{"compound": "CoI3", "space_group": "C2/m", "method": "DFT-LDA", "conventional cell volume (16 atoms) [Å³]": 453.1}
{"compound": "MgGeAs2", "space_group": "I-42d", "method": "DFT (r2SCAN)", "cell volume V (Z = 4) [Å³]": 394.2, "volume per atom [Å³]": 24.64}